- indium chromium fluoride (In2CrF6) (P-1, No. 2): r2SCAN+U indium electric field gradient (V_zz) -22.9 ×10²¹ V/m², electric field gradient asymmetry η at the indium nucleus 0.31, abs(C_Q) for In 428 MHz, highest-frequency In NQR line 70.8 MHz, chromium electric field gradient (V_zz) -3.69 ×10²¹ V/m², electric field gradient asymmetry η at the chromium nucleus 0.57
- lead technetium oxide (Pb3TcO6) (Cmc2_1, No. 36): r2SCAN+rVV10 technetium electric field gradient (V_zz) 10.3 ×10²¹ V/m², electric field gradient asymmetry η at the technetium nucleus 0.02, abs(C_Q) for Tc 32.1 MHz, highest-frequency Tc NQR line 5.35 MHz
- K2Co(SeO4)2·2H2O (P-1, No. 2): r2SCAN+U potassium electric field gradient (V_zz) 1.37 ×10²¹ V/m², electric field gradient asymmetry η at the potassium nucleus 0.40, abs(C_Q) for K 2.00 MHz, highest-frequency K NQR line 1.03 MHz, cobalt electric field gradient (V_zz) 9.72 ×10²¹ V/m², electric field gradient asymmetry η at the cobalt nucleus 0.69
- Mg-In-Ga compound Mg4InGa15 (P4/mmm, No. 123): r2SCAN indium electric field gradient (V_zz) 4.68 ×10²¹ V/m², electric field gradient asymmetry η at the indium nucleus 0.00, abs(C_Q) for In 87.3 MHz, highest-frequency In NQR line 14.6 MHz
- cesium rubidium platinum sulfide (CsRbPtS2) (Imm2, No. 44): r2SCAN+rVV10 cesium electric field gradient (V_zz) 7.85 ×10²¹ V/m², electric field gradient asymmetry η at the cesium nucleus 0.79, abs(C_Q) for Cs 0.651 MHz, highest-frequency Cs NQR line 0.130 MHz, rubidium electric field gradient (V_zz) 4.21 ×10²¹ V/m², electric field gradient asymmetry η at the rubidium nucleus 0.96
- potassium zinc arsenide (KZnAs) (P6_3/mmc, No. 194): r2SCAN+rVV10 potassium electric field gradient (V_zz) -1.35 ×10²¹ V/m², electric field gradient asymmetry η at the potassium nucleus 0.00, abs(C_Q) for K 1.96 MHz, highest-frequency K NQR line 0.982 MHz, zinc electric field gradient (V_zz) 12.7 ×10²¹ V/m², electric field gradient asymmetry η at the zinc nucleus 0.00
- Ba2SnSbSe5 (Cmc2_1, No. 36): r2SCAN+rVV10 tin electric field gradient (V_zz) -8.63 ×10²¹ V/m², electric field gradient asymmetry η at the tin nucleus 0.90, antimony electric field gradient (V_zz) 15.2 ×10²¹ V/m², electric field gradient asymmetry η at the antimony nucleus 0.78, abs(C_Q) for Sb 199 MHz, highest-frequency Sb NQR line 54.6 MHz
- C8H10FeO4 (P-1, No. 2): r2SCAN+rVV10 iron electric field gradient (V_zz) 9.32 ×10²¹ V/m², electric field gradient asymmetry η at the iron nucleus 0.58